First-principles data

When K$_2$BaTa$_2$O$_7$ [No. 139] is calculated with r2SCAN, the unit-cell volume is 353.5 Å³, the number of formula units Z is 2 and the volume per atom is 14.73 Å³.

We ran r2SCAN+rVV10+SOC on BaAgCuBi$_2$ [No. 129] and found that its unit-cell volume (Z = 2) is 267.8 Å³ and its volume per atom is 26.78 Å³.

We ran r2SCAN on La$_3$GaB [No. 12] (remark: doubtful: a reported test of magnetic order or of stability may not show what is said of it) and found that its unit-cell volume (20 atoms) is 532.6 Å³ and its volume per atom is 26.63 Å³.

When SrGeH$_6$ [No. 166] is calculated with HSE06, the unit-cell volume (hexagonal axes, Z = 3) is 248.4 Å³.

When L21 FeCo$_2$Ga is calculated with HISS (remark: doubtful), the unit-cell volume is 199.5 Å³ and the number of formula units Z is 4.

We ran WC on MgLi$_2$SnS$_4$ [No. 121] and found that its unit-cell volume is 354.9 Å³, its number of formula units Z is 2 and its volume per atom is 22.18 Å³.

When HfAuGa [No. 187] is calculated with r2SCAN, the unit-cell volume (Z = 2) is 108.7 Å³.

We ran PET-OMAD-S (machine-learned potential) on CuAgI2 [P-4m2] and found that its unit-cell volume (4 atoms) is 119.4 Å³.

When BaAuSF [P4/nmm] is calculated with PBEsol, the unit-cell volume is 159.8 Å³ and the number of atoms in the cell is 8.

We ran r2SCAN+U on Na$_2$Mn(AsO$_4$)(CO$_3$) [No. 11] and found that its unit-cell volume (24 atoms) is 318.5 Å³ and its volume per atom is 13.27 Å³.

When CsF$_2$ [No. 139] is calculated with r2SCAN, the unit-cell volume is 138.3 Å³ and the number of atoms in the cell is 6.

We ran PBEsol on Mg2Pb4SSe4Te [C2/m] and found that its unit-cell volume is 627.9 Å³, its number of formula units Z is 2 and its volume per atom is 26.16 Å³.

We ran r2SCAN on WS3 [Pm-3m] and found that its unit-cell volume is 101.3 Å³ and its number of formula units Z is 1.

We ran PBE+U on AgMnV2O6 [Cmcm] and found that its unit-cell volume is 428.4 Å³ and its number of formula units Z is 4.

We ran rev-vdW-DF2 on C10H10AuN2S8 [P-1] and found that its unit-cell volume is 819.5 Å³, its number of atoms in the cell is 62 and its volume per atom is 13.22 Å³.

When LaOsSi3 [I4mm] is calculated with PBE, the unit-cell volume is 184.7 Å³ and the number of formula units Z is 2.

When BaAl2C2 [P-3m1] is calculated with r2SCAN, the unit-cell volume is 76.28 Å³ and the number of atoms in the cell is 5.

We ran r2SCAN on InF3 [R-3c] and found that its unit-cell volume (hexagonal axes, Z = 6) is 354.7 Å³.

When C15 YIr$_2$ [No. 227] is calculated with PBEsol, the unit-cell volume is 420.5 Å³ and the number of atoms in the cell is 24.

When TiZr2O6 [C222] is calculated with rigid-ion Morse (force field), the unit-cell volume is 443.9 Å³, the number of atoms in the cell is 18 and the volume per atom is 24.66 Å³.

We ran r2SCAN on Ti$_4$Au$_5$C$_3$ [No. 59] and found that its unit-cell volume (24 atoms) is 335.0 Å³ and its volume per atom is 13.96 Å³.

When NiZrNb$_2$O$_8$ [No. 3] is calculated with PBE+U, the unit-cell volume (12 atoms) is 143.8 Å³.

We ran r2SCAN+rVV10 on MgPt$_2$Sn$_2$ [No. 59] and found that its unit-cell volume is 195.1 Å³ and its number of formula units Z is 2.

When niobium dioxide [No. 225] is calculated with PBEsol, the unit-cell volume (Z = 4) is 123.9 Å³.